We ran r²SCAN+U on La2MnVO6 [P21/c] and found that its cell volume per atom is 12.5 A^3/atom. When MgCuGe [I4/mmm] is calculated with DFT-r2SCAN, the λ_dip (reflectance) is 420 nm and the reflectance at the dip minimum is 39 %. When AgMn2Se4 [P2/m] is calculated with DFT-r2SCAN, the total magnetic moment per atom is 1.00 μ_B/atom. We ran WC on SrCaAuSb [F-43m] and found that its theoretical Eg is 0.44 eV. We ran DFT-PBEsol on K2BaTa2O7 [I4/mmm] (at 4 GPa) (remark: without LO-TO splitting) and found that its highest optical phonon frequency at Γ is 821 cm-1. When NbAgIn2 [P4/mmm] is calculated with DFT-r2SCAN, the lattice parameter a is 4.375 Å and the lattice parameter c is 4.043 Å. When ZrCu2Cd [Fm-3m] is calculated with DFT-r2SCAN, the ωp is 4.32 eV, the √⟨v_F²⟩ is 5.85 ×10⁵ m/s and the ρλ is 15.9 ×10⁻¹⁶ Ω m². When Zr2Pt2Au [P4/mbm] is calculated with DFT-r2SCAN, the absorptive part of the interband relative permittivity at 0.5 eV is 63, the absorptive part of the interband relative permittivity at 0.75 eV is 53, the absorptive part of the interband relative permittivity at 1 eV is 28, the absorptive part of the interband relative permittivity at 1.25 eV is 25, the absorptive part of the interband relative permittivity at 1.5 eV is 18 and the absorptive part of the interband relative permittivity at 2 eV is 14.